First-principles data

| Compound | Space group | Method | Energy of formation [eV per atom] |
|---|---|---|---|
| monoclinic Ag2MgSe2SnTe2 | C2, No. 5 | DFT-r2SCAN | -0.48 |
| Cs2PdSe8 | I41/acd | DFT-PBE | -0.52 |
| orthorhombic Ga3Hf4Mn | Pmm2, No. 25 | DFT-r2SCAN | -0.43 |
| L10 TiGa | P4/mmm | DFT-r2SCAN | -0.53 |
| triclinic C3IrZn4 | P-1, No. 2 | DFT-r2SCAN | -0.09 |
| monoclinic AmF8Y2 | C2/m, No. 12 | DFT-r2SCAN | -4.28 |
| hexagonal C2N3Zr5 | P-6m2, No. 187 | DFT-HSE06 | -0.96 |
| La4Y3ScS8 | R-3m | DFT-r2SCAN | -2.32 |